Computed values

| Formula | Space group | System | Method | Mean in-plane tensile surface stress [N/m] |
|---|---|---|---|---|
| strontium selenogallate (SrGa₂Se₄) | Cccm, No. 66 | (001) face, terminated by a half layer of Sr, with Se beneath | r2SCAN+rVV10 | -0.2 |
| Ba2Pt3O8 | C2/m | (111) surface, ending in O over PtO | DFT (r2SCAN) | -0.5 |
| Sc₃Mg₄Al (013) surface | Immm, No. 71 | terminated by a half layer of Al, with Mg beneath | DFT (r2SCAN) | 1.5 |
| Ba₂BiCu₂S₅ (311̄) surface | C2/m, No. 12 | Cu-terminated, with Ba beneath | DFT (r2SCAN) | 0.5 |
| CeMn₂Si₂ (103) surface | I4/mmm, No. 139 | Mn-terminated, with Si beneath | DFT (r2SCAN) | 0.4 |
| YPdZn2 | Cmcm | (021) surface, ending in Y over Zn | DFT (r2SCAN) | 0.6 |
| Mg₄Te₃S (110) surface | Pmn2₁, No. 31 | MgS-terminated, with MgTe beneath | r2SCAN+rVV10 | 0.0 |
| cubic strontium disilicide (110) surface | - | terminated by a half layer of Sr, with SrSi₂ beneath | DFT (r2SCAN) | 1.4 |